* Sr2GaNbO6 (space group I4/m), N on O's site, site 4e at 0 0 0.25: DD-RSH-CAM (remark: further charges may be stable) (3+/2+) thermodynamic transition level above the valence band edge 1.46 eV, (3+/2+) thermodynamic transition level below the conduction band edge 4.67 eV, (2+/1-) thermodynamic transition level above the valence band edge 2.45 eV, (2+/1-) thermodynamic transition level below the conduction band edge 3.67 eV